Computed values

According to DFT (r2SCAN), Sr3OsN3 (P63/m) has a Curie Weiss temperature of -132 K.
At the DFT (r2SCAN) level, Ba2InOsO6 (Fm-3m) shows a Curie Weiss temperature of -184 K.
At the DFT (r2SCAN) level, Sr2InRuO6 (Fm-3m) shows a Curie Weiss temperature of -208 K.
At the r2SCAN+U level, Li4TaVO6 (C2) shows a Curie Weiss temperature of -3.8 K.
According to r2SCAN+U, RbCr(C2O4)2·2H2O (C2/m) has a Curie Weiss temperature of -0.58 K.
According to DFT (r2SCAN), Ca2Co(CN)2 (Ibam) has a Curie Weiss temperature of 32 K.
At the DFT (r2SCAN) level, Tl3Cu2O4 (C2/c) shows a Curie Weiss temperature of -29 K.
According to DFT (r2SCAN), Ag2CuRhO4 (P2/m) has a Curie Weiss temperature of 188 K.
According to DFT (r2SCAN), Li2MnSnS4 (Pna21) has a Curie Weiss temperature of -35 K.
At the DFT (r2SCAN) level, Ti4AuAlC2 (P-6m2) shows a Curie Weiss temperature of 25 K.
At the r2SCAN+U level, NaMgNiAtO6 (P312) shows a Curie Weiss temperature of -4.3 K.
At the r2SCAN+U level, Fe3OF5 (Pmn21) shows a Curie Weiss temperature of -509 K.
At the r2SCAN+rVV10 level, C14H20MnN2O10 (P-1) shows a Curie Weiss temperature of -0.72 K.
At the r2SCAN+U level, Y2Co2O7 (R-3) (remark: Some of its fitted couplings may be false, so none of these values can be relied on) shows a Curie Weiss temperature of -82 K.
According to DFT (r2SCAN), V6AuSn (Pm-3) (remark: With all its spins parallel, the crystal lies 49 meV per spin above this order in r2SCAN, which is far less than in the model. So its spins don't follow the model, and none of these values can be relied on) has a Curie Weiss temperature of -1060 K.
According to r2SCAN+U+rVV10, V2OF7 (Cm) has a Curie Weiss temperature of -0.76 K.
At the DFT (r2SCAN) level, Li7IrO6 (R3) shows a Curie Weiss temperature of -22 K.
According to DFT (r2SCAN), Fe6O7F5 (Pm) has a Curie Weiss temperature of -1180 K.
At the r2SCAN+U level, Tl2Cu2NiF6 (C2/m) shows a Curie Weiss temperature of -14 K.
At the r2SCAN+U+rVV10 level, CsCrSnCl6 (P312) shows a Curie Weiss temperature of -11 K.
According to r2SCAN+U, TlCaVF6 (Imma) has a Curie Weiss temperature of 0.86 K.
At the DFT (r2SCAN) level, TaCoNiPt (Pmmm) (remark: The state that began with all its spins parallel has lost its moments, and lies 11 meV per spin above this order in r2SCAN, which is far less than parallel spins do in the model. So its spins don't follow the model, and none of these values can be relied on) shows a Curie Weiss temperature of -349 K and a fastest magnon speed of 79 km/s.
According to DFT (r2SCAN), Ca4SiBi (C2/c) has a Curie Weiss temperature of 14 K.